r²SCAN+SOC predicts that triclinic BaAg2SiTe3Se (P1) (remark: The undoped crystal's own electrons and holes change the coefficient by 10 μV/K or more up to 10¹⁹ per cm³ at 600 K and up to 10¹⁹ at 900 K, and the second set's often at heavier doping and lower temperature too. Those values hang on the gap, and on giving electrons and holes the same relaxation time. r2SCAN usually makes a gap too narrow. HSE06 gives these bands a gap of 0.55 eV) has an intrinsic thermopower along the most conductive direction at room temperature of 98 μV/K, an intrinsic thermopower along the most conductive direction at 600 K of 67 μV/K, an intrinsic thermopower along the most conductive direction at 900 K of 55 μV/K, a Seebeck coeff. (intrinsic, 2nd most conductive direction, 300 K) of 55 μV/K, a Seebeck coeff. (intrinsic, 2nd most conductive direction, 600 K) of 33 μV/K and a Seebeck coeff. (intrinsic, 2nd most conductive direction, 900 K) of 24 μV/K.
HSE06+SOC predicts that wurtzite boron arsenide has a thermopower S (undoped, T = 900 K) of -207 μV/K.
r²SCAN+SOC gives tetragonal ThGeS (I4/mmm) (remark: The undoped crystal's own electrons and holes change the coefficient by 10 μV/K or more up to 10²¹ per cm³ at 300 K, up to 10²¹ at 600 K and up to 10²¹ at 900 K, and the second set's often at heavier doping and lower temperature too. Those values hang on the overlap, and on giving electrons and holes the same relaxation time. r2SCAN can close a real gap. HSE06 gives these bands no gap) an intrinsic Seebeck coefficient along the a axis at 600 K of 55 μV/K.
r²SCAN+SOC gives BaBi2Se4 (Cmcm) (remark: The undoped crystal's own electrons and holes change the coefficient by 10 μV/K or more up to 10¹⁹ per cm³ at 600 K and up to 10²⁰ at 900 K, and the second set's often at heavier doping and lower temperature too. Those values, of which some even have their sign reversed, hang on the gap, and on giving electrons and holes the same relaxation time. r2SCAN usually makes a gap too narrow. HSE06 gives these bands a gap of 0.38 eV) an intrinsic Seebeck coefficient along the a axis at room temperature of -340 μV/K, an intrinsic Seebeck coefficient along the a axis at 600 K of -222 μV/K, an intrinsic Seebeck coefficient along the a axis at 900 K of -191 μV/K, a thermopower S (undoped, b direction, 300 K) of -320 μV/K, a thermopower S (undoped, b direction, 600 K) of -167 μV/K and a thermopower S (undoped, b direction, 900 K) of -121 μV/K.